{"formula": "orthorhombic HgSbS3", "sg": "Cmc21, orthorhombic", "xc": "rVV10", "ΔE_f [eV atom⁻¹]": -0.17}
{"formula": "tetragonal copper gallium aluminum telluride (Cu2GaAlTe4)", "sg": "I-4, tetragonal", "xc": "r2SCAN+rVV10", "ΔE_f [eV atom⁻¹]": -0.36}
{"formula": "rhombohedral yttrium scandium zinc nitride (Y3Sc3Zn2N2)", "sg": "R-3m, rhombohedral", "xc": "r²SCAN", "ΔE_f [eV atom⁻¹]": -0.99}
{"formula": "In3TiBr6", "sg": "P21/c", "xc": "r2SCAN+U+rVV10", "ΔE_f [eV atom⁻¹]": -0.99}
{"formula": "KSnO2", "sg": "P-1", "xc": "r²SCAN", "ΔE_f [eV atom⁻¹]": -1.71}
{"formula": "hexagonal tungsten beryllium carbide (WBe2C2)", "sg": "P63/mmc, hexagonal", "case": "NSP calculation", "xc": "HSE06", "ΔE_f [eV atom⁻¹]": -0.22}
{"formula": "Gd3Fe3AlGa2", "sg": "Amm2", "xc": "PBEsol", "remark": "doubtful", "ΔE_f [eV atom⁻¹]": -0.24}
{"formula": "tetragonal Sr2RhPd3In4 intermetallic", "sg": "P-4m2, tetragonal", "xc": "r²SCAN", "ΔE_f [eV atom⁻¹]": -0.64}
{"formula": "YTe", "sg": "P4/nmm", "xc": "r2SCAN+rVV10", "ΔE_f [eV atom⁻¹]": -1.55}
{"formula": "Cu2In2S3Te", "sg": "C2", "xc": "HSE06", "ΔE_f [eV atom⁻¹]": -0.55}
{"formula": "monoclinic Ca8AuZn2 intermetallic", "sg": "Cm, monoclinic", "xc": "r²SCAN", "ΔE_f [eV atom⁻¹]": -0.20}
{"formula": "tetragonal Zn4SSe2Te", "sg": "P4/mmm, tetragonal", "xc": "BEEF-vdW", "ΔE_f [eV atom⁻¹]": -0.35}
{"formula": "LiY4S5", "sg": "I4/m", "xc": "r²SCAN", "ΔE_f [eV atom⁻¹]": -2.23}
{"formula": "CrNpOSe2", "sg": "C2/m", "xc": "r²SCAN", "ΔE_f [eV atom⁻¹]": -1.99}
{"formula": "tetragonal hafnium scandium phosphide (Hf3ScP2)", "sg": "P-4m2, tetragonal", "xc": "PBEsol", "ΔE_f [eV atom⁻¹]": -0.95}
{"formula": "cubic ZrAg2Ga intermetallic", "sg": "Fm-3m, cubic", "xc": "MACE-MPA-0 (machine-learned potential)", "ΔE_f [eV atom⁻¹]": -0.12}